Formula, Space group, Method, "Unit-cell volume (hexagonal axes, Z = 3) [Å³]", Volume per atom [Å³]
BaNi12B6, R-3m, r2SCAN, 592.8, 10.40